DFT results

C6H5Cl2NaO4S (P21/c), C vacancy, site 4e at 0.42 0.07 0.75
functional: r2SCAN+rVV10 with HSE06 band edges
remark: further charges may be stable
unpaired-electron count n_unp at a net charge of +1: 1
unpaired-electron count n_unp at a net charge of 0: 0.00

SrSiO₃ (P-1, triclinic), point defect Va_Si, crystallographic site 2i, (x, y, z) = (0.38, 0.66, 0.71)
functional: r2SCAN with HSE06 band edges
remark: further charges may be stable
unpaired-electron count n_unp at a net charge of +2: 2
unpaired-electron count n_unp at a net charge of +1: 1
unpaired-electron count n_unp at a net charge of 0: 2
unpaired-electron count n_unp at a net charge of -1: 1
unpaired-electron count n_unp at a net charge of -2: 0.00
unpaired-electron count n_unp at a net charge of -4: 0.00